First-principles data

r2SCAN+rVV10 run on C8H11Cl2CuN2 (P-1) finished: electron effective mass for density of states calculations = 6.2 mₑ, conduction band effective density of states Nc at room temperature = 3.9e+20 per cm³, gap to the next-higher conduction band = 0.21 eV, hole effective mass = 33 mₑ, effective hole mass for density of states calculations = 17 mₑ, effective density of states in the valence band at room temperature = 1.8e+21 per cm³
r2SCAN+rVV10 run on C15H17NO5S2 (P21) finished: electron effective mass for density of states calculations = 12 mₑ, conduction band effective density of states Nc at room temperature = 1e+21 per cm³, gap to the next-higher conduction band = 0.00 eV, hole effective mass = 49 mₑ, effective hole mass for density of states calculations = 14 mₑ, effective density of states in the valence band at room temperature = 1.3e+21 per cm³
r2SCAN+rVV10 run on K3Pr2PmSe6 (C2/m) finished: electron effective mass for density of states calculations = 1.3 mₑ, conduction band effective density of states Nc at room temperature = 3.8e+19 per cm³, gap to the next-higher conduction band = 0.36 eV, hole effective mass = 0.75 mₑ, effective hole mass for density of states calculations = 1.4 mₑ, effective density of states in the valence band at room temperature = 4.2e+19 per cm³
r2SCAN run on CsRbAt2O6 (Pm) finished: electron effective mass for density of states calculations = 0.46 mₑ, conduction band effective density of states Nc at room temperature = 7.8e+18 per cm³, gap to the next-higher conduction band = 0.13 eV, hole effective mass = 0.45 mₑ, effective hole mass for density of states calculations = 0.43 mₑ, effective density of states in the valence band at room temperature = 7e+18 per cm³
r2SCAN run on RbGaAs2O7 (P-1) finished: electron effective mass for density of states calculations = 0.44 mₑ, conduction band effective density of states Nc at room temperature = 7.3e+18 per cm³, gap to the next-higher conduction band = 1.90 eV, hole effective mass = 7.8 mₑ, effective hole mass for density of states calculations = 7.7 mₑ, effective density of states in the valence band at room temperature = 5.4e+20 per cm³
r2SCAN run on CuCo2FeCr8S16 (R3m) finished: electron effective mass for density of states calculations = 4.5 mₑ, conduction band effective density of states Nc at room temperature = 2.4e+20 per cm³, energy offset of the next same-spin conduction band = 0.00 eV, separation between Ec↑ and Ec↓ = 0.66 eV, hole effective mass = 0.76 mₑ, effective hole mass for density of states calculations = 0.98 mₑ
r2SCAN run on Ag3OF2 (C2/m) finished: electron effective mass for density of states calculations = 1.5 mₑ, conduction band effective density of states Nc at room temperature = 4.6e+19 per cm³, energy offset of the next same-spin conduction band = 0.08 eV, hole effective mass = 2.4 mₑ, effective hole mass for density of states calculations = 4.0 mₑ, effective density of states in the valence band at room temperature = 2e+20 per cm³
r2SCAN+rVV10 run on Cs2AgYI6 (Fm-3m) finished: electron effective mass for density of states calculations = 0.94 mₑ, conduction band effective density of states Nc at room temperature = 2.3e+19 per cm³, gap to the next-higher conduction band = 0.15 eV, hole effective mass = 0.68 mₑ, effective hole mass for density of states calculations = 5.4 mₑ, effective density of states in the valence band at room temperature = 3.1e+20 per cm³
r2SCAN run on BaAuScS3 (P21/m) finished: electron effective mass for density of states calculations = 0.99 mₑ, conduction band effective density of states Nc at room temperature = 2.5e+19 per cm³, gap to the next-higher conduction band = 0.47 eV, hole effective mass = 0.74 mₑ, effective hole mass for density of states calculations = 1.1 mₑ, effective density of states in the valence band at room temperature = 3e+19 per cm³
r2SCAN+U run on NiNb2O6 (P42/mnm) finished: electron effective mass for density of states calculations = 3.5 mₑ, conduction band effective density of states Nc at room temperature = 1.6e+20 per cm³, energy offset of the next same-spin conduction band = 0.01 eV, hole effective mass = 2.2 mₑ, effective hole mass for density of states calculations = 2.1 mₑ, effective density of states in the valence band at room temperature = 7.5e+19 per cm³
r2SCAN+rVV10 run on TlMnSbS3 (P21/m) finished: electron effective mass for density of states calculations = 1.5 mₑ, conduction band effective density of states Nc at room temperature = 4.7e+19 per cm³, energy offset of the next same-spin conduction band = 0.12 eV, hole effective mass = 1.3 mₑ, effective hole mass for density of states calculations = 2.4 mₑ, effective density of states in the valence band at room temperature = 9.3e+19 per cm³
r2SCAN+U run on MgInVO4 (C2/m) finished: electron effective mass for density of states calculations = 5.8 mₑ, conduction band effective density of states Nc at room temperature = 3.5e+20 per cm³, energy offset of the next same-spin conduction band = 0.26 eV, hole effective mass = 27 mₑ, effective hole mass for density of states calculations = 19 mₑ, effective density of states in the valence band at room temperature = 2.1e+21 per cm³
r2SCAN run on Li3CuSe2 (Ibam) finished: electron effective mass for density of states calculations = 0.49 mₑ, conduction band effective density of states Nc at room temperature = 8.5e+18 per cm³, gap to the next-higher conduction band = 0.44 eV, hole effective mass = 1.2 mₑ, effective hole mass for density of states calculations = 1.5 mₑ, effective density of states in the valence band at room temperature = 4.7e+19 per cm³
r2SCAN run on BaPbSi2O6 (Cmcm) finished: electron effective mass for density of states calculations = 1.5 mₑ, conduction band effective density of states Nc at room temperature = 4.6e+19 per cm³, gap to the next-higher conduction band = 0.29 eV, hole effective mass = 3.6 mₑ, effective hole mass for density of states calculations = 8.1 mₑ, effective density of states in the valence band at room temperature = 5.8e+20 per cm³
r2SCAN run on orthorhombic Ca2Sn finished: electron effective mass for density of states calculations = 0.42 mₑ, conduction band effective density of states Nc at room temperature = 6.9e+18 per cm³, gap to the next-higher conduction band = 0.00 eV, hole effective mass = 0.39 mₑ, effective hole mass for density of states calculations = 0.59 mₑ, effective density of states in the valence band at room temperature = 1.1e+19 per cm³
r2SCAN+U run on NiMn4O8 (C2/m) finished: electron effective mass for density of states calculations = 2.7 mₑ, conduction band effective density of states Nc at room temperature = 1.1e+20 per cm³, energy offset of the next same-spin conduction band = 0.08 eV, separation between Ec↑ and Ec↓ = 0.76 eV, hole effective mass = 2.2 mₑ, effective hole mass for density of states calculations = 2.4 mₑ
r2SCAN run on Li2TaSbO6 (R3) finished: electron effective mass for density of states calculations = 1.6 mₑ, conduction band effective density of states Nc at room temperature = 4.9e+19 per cm³, gap to the next-higher conduction band = 1.50 eV, hole effective mass = 3.3 mₑ, effective hole mass for density of states calculations = 9.3 mₑ, effective density of states in the valence band at room temperature = 7.1e+20 per cm³
r2SCAN+U run on CaMn(BO3)2 (R-3) finished: electron effective mass for density of states calculations = 18 mₑ, conduction band effective density of states Nc at room temperature = 1.9e+21 per cm³, energy offset of the next same-spin conduction band = 0.08 eV, hole effective mass = 4.5 mₑ, effective hole mass for density of states calculations = 12 mₑ, effective density of states in the valence band at room temperature = 1e+21 per cm³
r2SCAN+rVV10 run on RbLaBeSe3 (Cmcm) finished: electron effective mass for density of states calculations = 0.80 mₑ, conduction band effective density of states Nc at room temperature = 1.8e+19 per cm³, gap to the next-higher conduction band = 0.21 eV, hole effective mass = 1.3 mₑ, effective hole mass for density of states calculations = 3.4 mₑ, effective density of states in the valence band at room temperature = 1.6e+20 per cm³
r2SCAN+rVV10 run on CsBaScBr6 (P-31c) finished: electron effective mass for density of states calculations = 23 mₑ, conduction band effective density of states Nc at room temperature = 2.7e+21 per cm³, gap to the next-higher conduction band = 0.00 eV, hole effective mass = 10 mₑ, effective hole mass for density of states calculations = 19 mₑ, effective density of states in the valence band at room temperature = 2.1e+21 per cm³
r2SCAN+rVV10 run on Rb2CuAuBr6 (I4/mmm) finished: electron effective mass for density of states calculations = 1.8 mₑ, conduction band effective density of states Nc at room temperature = 5.9e+19 per cm³, gap to the next-higher conduction band = 2.73 eV, hole effective mass = 0.27 mₑ, effective hole mass for density of states calculations = 0.92 mₑ, effective density of states in the valence band at room temperature = 2.2e+19 per cm³
r2SCAN+U run on Na5FeO4 (Pbca) finished: electron effective mass for density of states calculations = 0.50 mₑ, conduction band effective density of states Nc at room temperature = 8.8e+18 per cm³, energy offset of the next same-spin conduction band = 0.34 eV, hole effective mass = 23 mₑ, effective hole mass for density of states calculations = 17 mₑ, effective density of states in the valence band at room temperature = 1.7e+21 per cm³
r2SCAN+rVV10 run on KNaOsCl6 (P312) finished: electron effective mass for density of states calculations = 9.9 mₑ, conduction band effective density of states Nc at room temperature = 7.8e+20 per cm³, energy offset of the next same-spin conduction band = 0.00 eV, hole effective mass = 16 mₑ, effective hole mass for density of states calculations = 12 mₑ, effective density of states in the valence band at room temperature = 1e+21 per cm³
r2SCAN+rVV10 run on K3Pm3ThSe8 (R-3m) finished: electron effective mass for density of states calculations = 0.66 mₑ, conduction band effective density of states Nc at room temperature = 1.3e+19 per cm³, gap to the next-higher conduction band = 0.12 eV, hole effective mass = 1.0 mₑ, effective hole mass for density of states calculations = 2.1 mₑ, effective density of states in the valence band at room temperature = 7.4e+19 per cm³
r2SCAN run on Ba2CaCrO6 (Fm-3m) finished: electron effective mass for density of states calculations = 2.5 mₑ, conduction band effective density of states Nc at room temperature = 9.9e+19 per cm³, gap to the next-higher conduction band = 0.59 eV, hole effective mass = 2.5 mₑ, effective hole mass for density of states calculations = 8.0 mₑ, effective density of states in the valence band at room temperature = 5.7e+20 per cm³
r2SCAN run on NaAg2PO4 (I-42m) finished: electron effective mass for density of states calculations = 0.44 mₑ, conduction band effective density of states Nc at room temperature = 7.2e+18 per cm³, gap to the next-higher conduction band = 4.23 eV, hole effective mass = 1.0 mₑ, effective hole mass for density of states calculations = 1.1 mₑ, effective density of states in the valence band at room temperature = 3e+19 per cm³
HSE06+SOC run on AgF (Pm-3m) finished: electron effective mass for density of states calculations = 0.36 mₑ, conduction band effective density of states Nc at room temperature = 5.4e+18 per cm³, hole effective mass = 3.0 mₑ, effective hole mass for density of states calculations = 4.3 mₑ, effective density of states in the valence band at room temperature = 2.2e+20 per cm³
r2SCAN+U run on Ba2ScWO6 (C2/m) finished: electron effective mass for density of states calculations = 2.5 mₑ, conduction band effective density of states Nc at room temperature = 1e+20 per cm³, energy offset of the next same-spin conduction band = 0.04 eV, hole effective mass = 2.3 mₑ, effective hole mass for density of states calculations = 5.2 mₑ, effective density of states in the valence band at room temperature = 3e+20 per cm³
r2SCAN+U+rVV10 run on KCoVCl6 (C2) finished: electron effective mass for density of states calculations = 7.3 mₑ, conduction band effective density of states Nc at room temperature = 4.9e+20 per cm³, energy offset of the next same-spin conduction band = 1.25 eV, separation between Ec↑ and Ec↓ = 1.22 eV, hole effective mass = 6.6 mₑ, effective hole mass for density of states calculations = 3.4 mₑ
r2SCAN run on Y6NbO12 (R-3) finished: electron effective mass for density of states calculations = 5.9 mₑ, conduction band effective density of states Nc at room temperature = 3.6e+20 per cm³, energy offset of the next same-spin conduction band = 3.34 eV, hole effective mass = 7.7 mₑ, effective hole mass for density of states calculations = 9.1 mₑ, effective density of states in the valence band at room temperature = 6.8e+20 per cm³
r2SCAN run on La3GdZr4O14 (R-3m) finished: electron effective mass for density of states calculations = 1.9 mₑ, conduction band effective density of states Nc at room temperature = 6.8e+19 per cm³, energy offset of the next same-spin conduction band = 0.05 eV, separation between Ec↑ and Ec↓ = 0.04 eV, hole effective mass = 2.1 mₑ, effective hole mass for density of states calculations = 3.8 mₑ
r2SCAN+rVV10 run on AtI (Cmcm) finished: electron effective mass for density of states calculations = 1.8 mₑ, conduction band effective density of states Nc at room temperature = 5.8e+19 per cm³, gap to the next-higher conduction band = 0.00 eV, hole effective mass = 0.40 mₑ, effective hole mass for density of states calculations = 3.3 mₑ, effective density of states in the valence band at room temperature = 1.5e+20 per cm³